{"formula": "TiP-type zirconium monoarsenide", "sg": "No. 194", "xc": "r²SCAN", "plasma frequency along the a axis [eV]": 3.2, "Drude plasma energy ħω_p in the c direction [eV]": 2.3}
{"formula": "MoO₅Sr₂", "sg": "No. 1", "xc": "r²SCAN", "remark": "signs depend on the cell's orientation", "piezoelectric strain constant d11 [pC/N]": -6.1, "piezoelectric strain constant d12 [pC/N]": 2.8, "piezoelectric strain constant d13 [pC/N]": 1.1, "piezoelectric strain constant d14 [pC/N]": 0.3, "piezoelectric strain constant d15 [pC/N]": 0.1, "piezoelectric strain constant d16 [pC/N]": 0.1}
{"formula": "CdPbSTe", "sg": "No. 8", "xc": "PET-MAD-S 1.6 (machine-learned potential)", "min. optical phonon freq. at Γ (imag. as negative) [cm^-1]": 33.92}
{"formula": "AuCoLa₆Rh₂", "sg": "No. 146", "xc": "r²SCAN", "atomic volume [A^3/atom]": 29.7}